First-principles data

Crystal & Symmetry & Functional & Drude plasma frequency [eV] & Fermi-surface rms average of v$_{F}$ [×10⁵ m/s] & λ × ρ$_{0}$ [×10⁻¹⁶ Ω m²] & Lowest free-carrier plasma energy [eV] & ω$_{p}$,max [eV] & Product of bulk resistivity and mean free path (ρ$_{0λ}$) along the optimal axis [×10⁻¹⁶ Ω m²] \\
\hline
Pd$_{7}$Hf$_{3}$ & C2/m & r2SCAN & 2.57 & 2.82 & 26.3 & 1.38 & 3.17 & 18.4 \\
SnAlSc & Cmcm & r2SCAN & 4.09 & 6.09 & 18.8 & 3.79 & 4.38 & 15.6 \\
Ag$_{2}$PtBa & R3m & r2SCAN & 4.51 & 7.08 & 18.0 & 2.84 & 5.14 & 14.1 \\
NiYP & P$\bar{6}$m2 & r2SCAN & 3.40 & 3.67 & 17.3 & 1.65 & 3.99 & 13.1 \\
Ag$_{3}$La$_{4}$Si & P4/mmm & r2SCAN & 3.10 & 3.56 & 20.1 & 2.22 & 3.46 & 16.7 \\
Chevrel-phase Mo$_{6}$YS$_{8}$ & - & r2SCAN & 1.48 & 2.06 & 47.1 & 1.04 & 2.11 & 23.2 \\
Mo$_{8}$WTa$_{3}$ & P1 & r2SCAN & 6.02 & 7.19 & 10.6 & 5.55 & 6.56 & 9.36 \\
Sr2ZnSi2 & C2/m & r2SCAN & 1.97 & 3.52 & 52.3 & 1.17 & 2.86 & 29.0 \\
Fe2GeP & P21/c & r2SCAN & 1.31 & 1.23 & 40.5 & 1.21 & 1.45 & 35.9 \\
ZnMg$_{2}$Sr$_{2}$ & C2/c & r2SCAN & 3.16 & 4.06 & 21.6 & 2.16 & 4.10 & 13.8 \\
AlY$_{2}$Ge$_{6}$ & C2/m & r2SCAN & 3.19 & 5.74 & 30.7 & 2.15 & 3.72 & 23.5 \\
La$_{8}$GeAs$_{3}$Se$_{4}$ & R$\bar{3}$m & r2SCAN+rVV10 & 3.80 & 6.86 & 23.9 & 3.77 & 3.81 & 23.8 \\
SnPd$_{2}$SrP & P4/nmm & r2SCAN & 4.88 & 6.02 & 12.9 & 4.44 & 5.09 & 12.1 \\
HfNb5Mo6 & Immm & r2SCAN & 7.15 & 6.86 & 7.09 & 6.52 & 7.84 & 6.03 \\
Rh$_{4}$Mn$_{3}$Si & I4/mmm & r2SCAN & 3.57 & 3.52 & 16.1 & 3.18 & 3.75 & 15.6 \\
Pd$_{2}$Y & P6/mmm & r2SCAN & 4.88 & 6.16 & 13.4 & 4.14 & 5.21 & 10.9 \\
Ni3Ge & P63/mmc & r2SCAN & 4.19 & 3.88 & 11.7 & 3.24 & 5.64 & 6.20 \\
Ti4SiC2Sb & P-6m2 & r2SCAN & 4.85 & 5.18 & 11.3 & 3.47 & 5.41 & 9.24 \\
Zr2VN2 & C2/m & r2SCAN & 3.44 & 3.89 & 17.4 & 2.21 & 4.24 & 12.4 \\
AuPd$_{4}$Ba$_{2}$Ge$_{3}$ & P$\bar{4}$m2 & r2SCAN & 4.21 & 5.48 & 15.9 & 2.68 & 4.80 & 12.3 \\
Pd8Ag2Bi & C2/m & r2SCAN & 3.70 & 4.58 & 18.3 & 3.18 & 4.08 & 15.5 \\
RhSr$_{2}$Sb$_{2}$ & C2/m & r2SCAN+rVV10 & 2.86 & 3.77 & 24.6 & 1.96 & 4.02 & 13.2 \\
TaRh4Zn3 & P4/mmm & r2SCAN & 3.63 & 5.74 & 24.3 & 3.43 & 4.00 & 20.0 \\
Ir$_{2}$Fe$_{3}$ & C2/m & r2SCAN & 3.21 & 2.95 & 15.2 & 2.77 & 3.43 & 13.0 \\